Calculated properties

Task: estimate the DFT-r2SCAN result for Sc2Rh3Zn2 (C2/m).
Answer: number of electrons in occupied 3d states per Sc atom 1.8, band center ε_3d − E_F of occupied Sc states -2.41 eV, number of electrons in occupied 4d states per Rh atom 8.6, band center ε_4d − E_F of occupied Rh states -2.38 eV, number of electrons in occupied 3d states per Zn atom 10 and band center ε_3d − E_F of occupied Zn states -7.20 eV

Q: What does r2SCAN+rVV10 give for Cs₄CeAc₃Se₈ (R3̄m, No. 166)?
A: The number of electrons in occupied 5p states per Cs atom is 6.0, the cesium 5p band centre (filled states only, valence band top at zero) is -9.15 eV, the number of electrons in occupied 5d states per Ce atom is 1.6, the number of electrons in occupied 4f states per Ce atom is 1.2, the cerium 4f band centre (filled states only, valence band top at zero) is -0.19 eV and the number of electrons in occupied 6d states per Ac atom is 1.8.

Task: estimate the DFT-r2SCAN result for LiPdF₆ (R3̄, No. 148).
Answer: number of electrons in occupied 4d states per Pd atom 7.3, band center ε_4d − E_F of occupied Pd states -4.29 eV, number of electrons in occupied 2p states per F atom 5.5 and band center ε_2p − E_F of occupied F states -2.39 eV

Task: estimate the DFT-r2SCAN result for Y₂PdIn (P4/mmm, No. 123).
Answer: number of electrons in occupied 5p states per In atom 2.3 and band center ε_5p − E_F of occupied In states -2.06 eV

Task: estimate the DFT-r2SCAN result for Co₂₄Pt₅ (I4̄3m, No. 217).
Answer: number of electrons in occupied 3d states per Co atom 7.7, band center ε_3d − E_F of occupied Co states -2.97 eV, number of electrons in occupied 5d states per Pt atom 9.1 and band center ε_5d − E_F of occupied Pt states -3.99 eV

Q: What does DFT-r2SCAN give for Mg₂IrZn₂ (C2/c, No. 15)?
A: The number of electrons in occupied 5d states per Ir atom is 8.7, the band center ε_5d − E_F of occupied Ir states is -2.58 eV, the number of electrons in occupied 3d states per Zn atom is 10 and the band center ε_3d − E_F of occupied Zn states is -7.56 eV.

Q: What does DFT-r2SCAN give for TiMnCu4Al2 (P4/mmm)?
A: The number of electrons in occupied 3p states per Al atom is 3.0 and the band center ε_3p − E_F of occupied Al states is -3.57 eV.

Task: estimate the DFT-r2SCAN result for Ti₂NH (P3m1, No. 156).
Answer: number of electrons in occupied 3d states per Ti atom 2.8, band center ε_3d − E_F of occupied Ti states -2.82 eV, number of electrons in occupied 2p states per N atom 4.1, band center ε_2p − E_F of occupied N states -5.51 eV, number of electrons in occupied 1s states per H atom 1.2 and band center ε_1s − E_F of occupied H states -6.78 eV

Task: estimate the DFT-r2SCAN result for CuAu₃F₉ (C222₁, No. 20).
Answer: number of electrons in occupied 3d states per Cu atom 9.1, copper 3d band centre (filled states only, valence band top at zero) -2.22 eV, number of electrons in occupied 5d states per Au atom 8.9, gold 5d band centre (filled states only, valence band top at zero) -2.86 eV, number of electrons in occupied 2p states per F atom 5.6 and fluorine 2p band centre (filled states only, valence band top at zero) -3.70 eV

Q: What does DFT-r2SCAN give for HfZr₅P₆ (C2/m, No. 12)?
A: The number of electrons in occupied 5d states per Hf atom is 3.1, the number of electrons in occupied 4d states per Zr atom is 3.1, the band center ε_4d − E_F of occupied Zr states is -3.61 eV, the number of electrons in occupied 3p states per P atom is 3.8 and the band center ε_3p − E_F of occupied P states is -4.25 eV.

Q: What does DFT-r2SCAN give for Mg2Zn3Ge (R-3m)?
A: The number of electrons in occupied 3d states per Zn atom is 10, the band center ε_3d − E_F of occupied Zn states is -7.96 eV, the number of electrons in occupied 4s states per Ge atom is 1.8, the band center ε_4s − E_F of occupied Ge states is -8.78 eV, the number of electrons in occupied 4p states per Ge atom is 4.0 and the band center ε_4p − E_F of occupied Ge states is -3.67 eV.

Q: What does DFT-r2SCAN give for YPd₅Sn (P4/mmm, No. 123)?
A: The number of electrons in occupied 5p states per Sn atom is 2.6 and the band center ε_5p − E_F of occupied Sn states is -3.44 eV.

Task: estimate the DFT-r2SCAN result for Rb₂Pb(OH)₆ (R3̄, No. 148).
Answer: number of electrons in occupied 4p states per Rb atom 6.0, rubidium 4p band centre (filled states only, valence band top at zero) -8.27 eV, number of electrons in occupied 6s states per Pb atom 1.0, lead 6s band centre (filled states only, valence band top at zero) -6.82 eV, number of electrons in occupied 6p states per Pb atom 1.0 and lead 6p band centre (filled states only, valence band top at zero) -3.26 eV

Q: What does DFT-r2SCAN give for ZrNb₂Ru₅B₂ (Cmmm, No. 65)?
A: The number of electrons in occupied 2p states per B atom is 2.4 and the band center ε_2p − E_F of occupied B states is -4.40 eV.

Task: estimate the DFT-r2SCAN result for SrAg₆Ge₂ (P4/mmm, No. 123).
Answer: number of electrons in occupied 4d states per Ag atom 9.8, band center ε_4d − E_F of occupied Ag states -4.88 eV, number of electrons in occupied 4s states per Ge atom 1.6, band center ε_4s − E_F of occupied Ge states -8.72 eV, number of electrons in occupied 4p states per Ge atom 3.4 and band center ε_4p − E_F of occupied Ge states -2.81 eV

Task: estimate the DFT-r2SCAN result for Sc₆Ge₂AsSe₃ (C2/m, No. 12).
Answer: number of electrons in occupied 4s states per As atom 1.6, band center ε_4s − E_F of occupied As states -11.45 eV, number of electrons in occupied 4p states per As atom 4.1, band center ε_4p − E_F of occupied As states -3.26 eV, number of electrons in occupied 4p states per Se atom 4.8 and band center ε_4p − E_F of occupied Se states -4.56 eV

Task: estimate the r2SCAN+U+rVV10 result for CsKCuBr₄ (P2₁/m, No. 11).
Answer: number of electrons in occupied 4p states per Br atom 5.6 and bromine 4p band centre (filled states only, valence band top at zero) -1.51 eV

Task: estimate the DFT-r2SCAN result for BaPd(NO2)4·H2O (P21/c).
Answer: number of electrons in occupied 1s states per H atom 0.3, hydrogen 1s band centre (filled states only, valence band top at zero) -7.63 eV, number of electrons in occupied 2p states per O atom 4.5 and oxygen 2p band centre (filled states only, valence band top at zero) -4.19 eV

Q: What does r2SCAN+U give for SrCa₇Mn₇TiO₂₂ (Cm, No. 8)?
A: The number of electrons in occupied 3d states per Mn atom is 4.9, the band center ε_3d − E_F of occupied Mn states is -4.58 eV, the number of electrons in occupied 3d states per Ti atom is 2.1, the band center ε_3d − E_F of occupied Ti states is -4.75 eV, the number of electrons in occupied 2p states per O atom is 5.1 and the band center ε_2p − E_F of occupied O states is -3.57 eV.

Task: estimate the DFT-r2SCAN result for K₂HI₂O₆Cl (Pca2₁, No. 29).
Answer: number of electrons in occupied 3p states per K atom 6.0, potassium 3p band centre (filled states only, valence band top at zero) -11.16 eV, number of electrons in occupied 1s states per H atom 0.3, hydrogen 1s band centre (filled states only, valence band top at zero) -6.89 eV, number of electrons in occupied 5p states per I atom 2.3 and iodine 5p band centre (filled states only, valence band top at zero) -5.04 eV

Q: What does DFT-r2SCAN give for ScCo₆Ge₄Si₂ (P6/mmm, No. 191)?
A: The number of electrons in occupied 4p states per Ge atom is 3.0, the band center ε_4p − E_F of occupied Ge states is -4.26 eV, the number of electrons in occupied 3p states per Si atom is 2.7 and the band center ε_3p − E_F of occupied Si states is -4.59 eV.

Q: What does DFT-r2SCAN give for Sc₂Zn₅Ga (Cmcm, No. 63)?
A: The number of electrons in occupied 4p states per Ga atom is 3.2 and the band center ε_4p − E_F of occupied Ga states is -2.33 eV.

Task: estimate the r2SCAN+rVV10 result for Ba₂GaSnN (P2₁/m, No. 11).
Answer: number of electrons in occupied 5s states per Sn atom 1.5, band center ε_5s − E_F of occupied Sn states -6.90 eV, number of electrons in occupied 5p states per Sn atom 3.5, band center ε_5p − E_F of occupied Sn states -1.46 eV, number of electrons in occupied 2p states per N atom 4.5 and band center ε_2p − E_F of occupied N states -2.34 eV

Q: What does DFT-r2SCAN give for La₃ZnGa₃ (C2/m, No. 12)?
A: The number of electrons in occupied 4s states per Ga atom is 1.2, the band center ε_4s − E_F of occupied Ga states is -5.99 eV, the number of electrons in occupied 4p states per Ga atom is 2.3 and the band center ε_4p − E_F of occupied Ga states is -1.62 eV.